Computed values

At the DFT (r2SCAN) level, NaZn(CO3)(OH) (space group Pc) (at 300 K) shows a median group velocity of heat-carrying phonons along the direction of lowest thermal conductivity of 1.5 km s⁻¹.

At the r2SCAN+rVV10 level, C16H20AuN4NaO4S6 (space group P-1, triclinic) shows an elastic shear modulus of 6.8 GPa, an elastic modulus (E) of 17.4 GPa, a Poisson's ratio σ of 0.29, a density of 2.15 g/cm^3, a K of 12.3 GPa and an A$_{U}$ of 3.1.

According to DFT (r2SCAN), FKMoO$_{3}$ (space group P2$_{1}$/m) has an enthalpy of formation of -2.4 eV per atom.

At the r2SCAN+rVV10 with HSE06 band edges level, selenium on the cadmium site in Cd$_{4}$S$_{3}$Se (space group Pmn2$_{1}$) (4b site (0.24, 0.66, 0.98)) (remark: further charges may be stable) shows a number of unpaired electrons (q = +2) of 0.00, a number of unpaired electrons (q = +1) of 1, a number of unpaired electrons (q = 0) of 0.00 and a number of unpaired electrons (q = -2) of 0.00.

According to r2SCAN+SOC, Ag$_{2}$AlH$_{5}$ (space group P4/mmm) has an enthalpy of formation of 0.5 eV per atom.

According to DFT (r2SCAN), SrBiCuS3 (space group Cmcm) (remark: elastically unstable) has an elastic constant C$_{44}$ of -6.0 GPa, an elastic constant C$_{55}$ of 26.1 GPa and an elastic constant C$_{66}$ of 43.1 GPa.

At the DFT (r2SCAN) level, MgS (space group P63mc) shows an energy above the convex hull of 27 meV/atom, an E$_{coh}$ per atom of 3.98 eV per atom and a density of 2.06 g/cm^3. Measurements on MgS (Fm-3m) find a cohesive energy of 739 kJ/mol (heats of formation). Measurements on MgS (cubic, Fm-3m) find a density of 2.68 g/cm³ (298 K).

At the PET-OMat-S (machine-learned potential) level, a sheet of HfTaSe2Te2 (space group Cm) (1 layer) (remark: doubtful: it includes the strain energy of another functional's geometry) shows an enthalpy of formation of -0.8 eV per atom.